{"compound": "CoGa2Se4 (cobalt gallium selenide)", "space_group": "I-4", "system": "600 K", "method": "r²SCAN", "cubic-to-harmonic force ratio in percent at classical thermal displacements": 26, "percentage of the inverse lifetime of heat-carrying phonons due to four-phonon collisions": 13, "percentage contribution of tunneling to thermal conductivity": 2}
{"compound": "LiCmSe2", "space_group": "I41/amd", "method": "r²SCAN", "electron effective mass [mₑ]": 0.92}
{"compound": "Sc4C5", "space_group": "Pbam", "method": "r²SCAN", "real relative permittivity (n² − k²) at 633 nm": 2.4, "imaginary part of the dielectric function at 633 nm": 7.8}
{"compound": "Ca3Zn8Ga", "space_group": "R3m", "method": "r²SCAN", "free-carrier plasma energy without interband screening [eV]": 4.52, "minimum Drude plasma frequency over polarization directions [eV]": 4.37, "lowest plasmon excitation energy [eV]": 11.91, "−ε1/ε2 at 633 nm": 1.1, "solar absorptance αs (opaque) [%]": 22, "daylight transmission at 10 nm thickness [%]": 19}
{"compound": "intermetallic VRu2Rh8", "space_group": "C2/m", "method": "r²SCAN", "principal component of the electric field gradient at the vanadium site [×10²¹ V/m²]": -0.36, "vanadium electric field gradient (EFG) asymmetry parameter": 0.62, "absolute value of eQV_zz/h at the vanadium nucleus [MHz]": 0.447, "highest pure quadrupole resonance frequency of vanadium [MHz]": 0.092, "principal component of the electric field gradient at the ruthenium site [×10²¹ V/m²]": 1.56, "ruthenium electric field gradient (EFG) asymmetry parameter": 0.49}
{"compound": "intermetallic Mg14ZnGa", "space_group": "Amm2", "method": "r²SCAN", "absorptive part of the interband relative permittivity at 0.5 eV": 170, "absorptive part of the interband relative permittivity at 0.75 eV": 132, "absorptive part of the interband relative permittivity at 1 eV": 77, "absorptive part of the interband relative permittivity at 1.25 eV": 54, "absorptive part of the interband relative permittivity at 1.5 eV": 31, "absorptive part of the interband relative permittivity at 2 eV": 11}
{"compound": "AgNa7Si8O8N8", "space_group": "P1", "method": "HSE06", "calculated band gap Eg [eV]": 4.55}
{"compound": "La4CuN2", "space_group": "Cmcm", "method": "r²SCAN", "ΔHf [eV atom⁻¹]": -0.86}
{"compound": "CaI2(0001)/hexagonal Si3N4(0001) interface", "method": "r2SCAN+rVV10 with HSE06 band edges", "valence band offset (CaI2 relative to Si3N4) [eV]": -1.68, "conduction band offset (CaI2 relative to Si3N4) [eV]": -3.19}
{"compound": "InAlP2(001)–CoAl interface", "method": "r2SCAN with HSE06 band edges", "remark": "this method failed a lab check: a barrier's change between two contacts on one III–V crystal; this method failed a lab check: a barrier's change between two nitrides or other such compounds on Si or Ge", "n-type Schottky barrier height [eV]": 0.90, "p-type Schottky barrier height [eV]": 1.33}
{"compound": "SrRh2(P2O7)2", "space_group": "P-1", "system": "(-112) surface, ending in O over half a plane of O and O, from the bulk band edges", "method": "r²SCAN", "conduction band minimum below the vacuum level [eV]": 4.94}
{"compound": "SrO(100)/BaSnO3(100)", "method": "r2SCAN+rVV10", "work of separation W_sep [J m⁻²]": 1.38, "shortest interfacial contact distance [Å]": 2.22, "dipole potential step across the interface [eV]": -2.75}